{"compound": "orthorhombic lithium aluminum diselenide", "space_group": "Pna21, No. 33", "method": "DFT-r2SCAN", "position of the strongest infrared absorption band [cm-1]": 334, "intensity of the strongest IR band [km/mol]": 282, "ΣI_IR [km/mol]": 1391, "frequency of the highest polar LO mode [cm-1]": 421}
{"compound": "monoclinic ordered AuTe0.5S1.5", "space_group": "Cc, No. 9", "method": "HISS", "calculated min. direct gap [eV]": 1.891}
{"compound": "tetragonal BeZnSn2As4", "space_group": "I-4, No. 82", "system": "Al(Sn), site 2d at 0 0.5 0.75", "method": "DFT-HSE06", "charge-state transition level (-1/0) referenced to the VBM [eV]": 0.03, "charge-state transition level (-1/0) under the CBM [eV]": 1.12}
{"compound": "rock-salt SrS", "space_group": "Fm-3m", "system": "neutral Sr vacancy, 32-atom cell", "method": "r2SCAN+D3(BJ)-ATM", "remark": "doubtful: the moment doesn't fit the electron count, so bands are partly filled on this k-mesh", "total spin magnetic moment of the cell [Bohr magnetons]": 1.778, "largest local magnetic moment (spin contribution) [Bohr magnetons]": 0.210}